orthorhombic Ag3CuLa3 (#44)
functional: r2SCAN meta-GGA
E_hull: 24 meV atom⁻¹
E_coh: 3.71 eV per atom
DOS at the Fermi level: 0.76 per eV per atom
unrenormalised electronic heat capacity coefficient: 12.53 mJ/(mol K²)
ρ: 7.27 g/cc

monoclinic Ga2SeS2 (#9)
functional: r2SCAN meta-GGA
vib. entropy (50 K): 18.0 J/(mol K)
vib. entropy (100 K): 53.0 J/(mol K)
vib. entropy (200 K): 112.5 J/(mol K)
vib. entropy (298 K): 155.5 J/(mol K)
vib. entropy (600 K): 238.5 J/(mol K)
vib. entropy (1000 K): 301.0 J/(mol K)

orthorhombic V2NbGe6 (#21)
functional: PBEsol+DMFT
γ: 19.710 mJ/(mol K²)

orthorhombic Ge3NbO8 (#65)
functional: PBEsol+DMFT
γ: 6.42 mJ/(mol K²)

BaMgIn (C2/m)
functional: r2SCAN meta-GGA
E_hull: 43 meV atom⁻¹
E_coh: 2.45 eV per atom
DOS at the Fermi level: 0.81 per eV per atom
unrenormalised electronic heat capacity coefficient: 5.70 mJ/(mol K²)
ρ: 4.52 g/cc

rhombohedral Ru2Ba6ON6 (#148)
functional: r2SCAN meta-GGA
molar heat capacity at constant volume at 50 K: 125 J/(mol K)
molar heat capacity at constant volume at 100 K: 224 J/(mol K)
molar heat capacity at constant volume at 200 K: 302 J/(mol K)
molar heat capacity at constant volume at 298 K: 332 J/(mol K)
molar heat capacity at constant volume at 600 K: 362 J/(mol K)
molar heat capacity at constant volume at 1000 K: 369 J/(mol K)

monoclinic VPO4F (#15)
functional: r2SCAN+U
vib. entropy (100 K): 23.1 J/(mol K)
vib. entropy (200 K): 67.2 J/(mol K)
vib. entropy (298 K): 107.8 J/(mol K)
vib. entropy (600 K): 203.0 J/(mol K)
vib. entropy (1000 K): 284.2 J/(mol K)

monoclinic Ni3ZrGe2 (#12)
functional: r2SCAN, quasi-harmonic to first order, at constant pressure, with the electrons' part, if any
Cp(300 K) from r2SCAN: 144.0 J/(mol K)

amorphous La2O3-ZrO2 (43.9 mol% La2O3, balance ZrO2)
functional: r2SCAN+rVV10
remark: a learned potential made the glass
S_vib(300 K): 2.84 k_B per atom
zero point energy EZP: 55.8 meV atom⁻¹

amorphous HfO2-SiO2-Al2O3 (37.9 mol% SiO2 and 5.3 mol% Al2O3, balance HfO2)
functional: r2SCAN+rVV10
remark: a learned potential made the glass
S_vib(300 K): 2.10 k_B per atom
zero point energy EZP: 82.7 meV atom⁻¹

Sc2Zn16Sn (R3m)
functional: r2SCAN meta-GGA
E_hull: 28 meV atom⁻¹
E_coh: 2.02 eV per atom
DOS at the Fermi level: 0.24 per eV per atom
unrenormalised electronic heat capacity coefficient: 10.6 mJ/(mol K²)
ρ: 7.08 g/cc
formation enthalpy with spin-orbit coupling: -0.181 eV per atom

orthorhombic In2BiSe4I (#62)
functional: r2SCAN+rVV10
molar heat capacity at constant volume at 50 K: 96.8 J/(mol K)
molar heat capacity at constant volume at 100 K: 155.2 J/(mol K)
molar heat capacity at constant volume at 200 K: 185.6 J/(mol K)
molar heat capacity at constant volume at 298 K: 192.8 J/(mol K)
molar heat capacity at constant volume at 600 K: 197.6 J/(mol K)
molar heat capacity at constant volume at 1000 K: 199.2 J/(mol K)

tetragonal Ga2ZnAgY (#119)
functional: r2SCAN meta-GGA
E_hull: 30 meV atom⁻¹
E_coh: 3.29 eV per atom
DOS at the Fermi level: 0.33 per eV per atom
unrenormalised electronic heat capacity coefficient: 3.85 mJ/(mol K²)
ρ: 7.11 g/cc

tetragonal CoRuSi (#129), -3% biaxial strain in the (001) plane
functional: PBEsol+DMFT
γ: 16.020 mJ/(mol K²)

monoclinic ZnCa5O6 (#12), element: Zn
functional: r2SCAN, harmonic, at constant volume
molar heat capacity at constant volume at 298 K (harmonic, r²SCAN): 252 J/(mol K)

tetragonal NbSnF6 (#137)
functional: PET-MAD, harmonic, at constant volume, on a structure that the potential relaxed and DFT didn't
lattice specific heat Cv at 298 K (harmonic phonons, ML potential): 170.4 J/(mol K)

HfMn (Fd-3m)
functional: r2SCAN meta-GGA
E_hull: 13 meV atom⁻¹
E_coh: 4.93 eV per atom
DOS at the Fermi level: 0.72 per eV per atom
unrenormalised electronic heat capacity coefficient: 3.38 mJ/(mol K²)
ρ: 11.03 g/cc
formation enthalpy with spin-orbit coupling: -0.136 eV per atom

hexagonal Mg2La (#194)
functional: r2SCAN meta-GGA
E_hull: 13 meV atom⁻¹
E_coh: 2.59 eV per atom
DOS at the Fermi level: 0.96 per eV per atom
unrenormalised electronic heat capacity coefficient: 6.81 mJ/(mol K²)
ρ: 3.66 g/cc
measured: Mg2La (Fd-3m): Sommerfeld coefficient = 12.69 mJ/(mol K²), density = 3.677 g/cm³

orthorhombic NiZrGe (#62)
functional: r2SCAN meta-GGA
molar heat capacity at constant volume at 50 K: 15.3 J/(mol K)
molar heat capacity at constant volume at 100 K: 43.5 J/(mol K)
molar heat capacity at constant volume at 200 K: 64.2 J/(mol K)
molar heat capacity at constant volume at 298 K: 69.6 J/(mol K)
molar heat capacity at constant volume at 600 K: 73.5 J/(mol K)
molar heat capacity at constant volume at 1000 K: 74.4 J/(mol K)

orthorhombic ZrY (#57)
functional: r2SCAN meta-GGA
E_hull: 64 meV atom⁻¹
E_coh: 4.84 eV per atom
DOS at the Fermi level: 0.89 per eV per atom
unrenormalised electronic heat capacity coefficient: 4.20 mJ/(mol K²)
ρ: 5.25 g/cc

Sr2Pd3CuZn4 (P-4m2)
functional: r2SCAN meta-GGA
E_hull: 38 meV atom⁻¹
E_coh: 3.04 eV per atom
DOS at the Fermi level: 0.36 per eV per atom
unrenormalised electronic heat capacity coefficient: 8.5 mJ/(mol K²)
ρ: 6.97 g/cc

CuAl with Pd substituted for 2 of the 10 Cu atoms
functional: r2SCAN meta-GGA
relative formation volume ΔVf/V_elements: 0.330 %
formation enthalpy: -0.366 eV/atom
energy above the convex hull of competing phases: 0.013 eV/atom

monoclinic AgBS2 (#4)
functional: r2SCAN meta-GGA
molar heat capacity at constant volume at 50 K: 28.8 J/(mol K)
molar heat capacity at constant volume at 100 K: 47.6 J/(mol K)
molar heat capacity at constant volume at 200 K: 68.8 J/(mol K)
molar heat capacity at constant volume at 298 K: 80.0 J/(mol K)
molar heat capacity at constant volume at 600 K: 92.8 J/(mol K)
molar heat capacity at constant volume at 1000 K: 97.2 J/(mol K)

tetragonal InRh2Si (#123)
functional: r2SCAN meta-GGA
E_hull: 38 meV atom⁻¹
E_coh: 5.15 eV per atom
DOS at the Fermi level: 0.28 per eV per atom
unrenormalised electronic heat capacity coefficient: 2.68 mJ/(mol K²)
ρ: 9.91 g/cc